## orthorhombic YPd₅Al₇ (Imm2, No. 44)
r²SCAN results
cell volume (Z = 2): 418.1 Å³

## Pt2Sn5 (R-3m)
HSE results
cell volume (hexagonal axes): 496.0 Å³
number of formula units Z: 3

## rhombohedral NaLiTlSb (R3m, No. 160)
GGA-PBEsol results
remark: doubtful: it relaxed to a cell whose proportions differ from the given one's by over 8%
cell volume (hexagonal axes): 326.3 Å³
number of atoms in the cell: 12

## trigonal Zn₆Te₅O (P31m, No. 157)
PET-MAD-S 1.6 (machine-learned potential) results
cell volume: 298.2 Å³
number of atoms in the cell: 12

## ScRh2P2 (I4/mmm)
r²SCAN results
cell volume (Z = 2): 146.1 Å³

## In2Ga2SbP3 (Cmm2)
r²SCAN results
cell volume: 399.7 Å³
number of formula units Z: 2
volume per atom: 24.98 Å³

## rhombohedral Pt (R-3m, No. 166)
PET-MAD-S 1.6 (machine-learned potential) results
cell volume (hexagonal axes): 139.4 Å³
number of atoms in the cell: 9

## monoclinic SrCu₂Al (C2/m, No. 12)
r²SCAN results
cell volume: 168.8 Å³
number of atoms in the cell: 8

## monoclinic PbGe₅ (P2₁/m, No. 11)
GGA-PBEsol results
cell volume (12 atoms): 307.1 Å³

## HgZn3S3Te (P3m1)
GGA-PBEsol results
cell volume: 180.2 Å³
number of formula units Z: 1

## cubic In₄As₃P (P-43m, No. 215)
GFN1-xTB (tight binding) results
cell volume: 221.4 Å³
number of atoms in the cell: 8

## monoclinic Sn₄PtS₉Se (Cm, No. 8)
r²SCAN+D3(BJ) results
cell volume: 678.8 Å³
number of atoms in the cell: 30